| Compound | Symmetry | Theory | Result |
|---|---|---|---|
| Cu2MgGaS4 | I-42m | r²SCAN | mean energy of the filled sulfur 3p states measured from the Fermi level -3.31 eV |
| Na2Zn3SnAs4 | Cm, monoclinic | r²SCAN | mean energy of the filled arsenic 4s states measured from the Fermi level -10.91 eV; number of 4p electrons per arsenic atom in filled states 4.4; mean energy of the filled arsenic 4p states measured from the Fermi level -2.76 eV |
| La6Bi2AsTe3 | C2/m, monoclinic | r2SCAN+rVV10 | mean energy of the filled bismuth 6p states measured from the Fermi level -2.30 eV; number of 4s electrons per arsenic atom in filled states 1.5; mean energy of the filled arsenic 4s states measured from the Fermi level -10.63 eV; number of 4p electrons per arsenic atom in filled states 3.8; mean energy of the filled arsenic 4p states measured from the Fermi level -2.68 eV; number of 5s electrons per tellurium atom in filled states 1.6 |
| La4Bi2SbTe | P2/m, monoclinic | r2SCAN+rVV10 | mean energy of the filled tellurium 5s states measured from the Fermi level -12.04 eV; number of 5p electrons per tellurium atom in filled states 4.4; mean energy of the filled tellurium 5p states measured from the Fermi level -3.81 eV |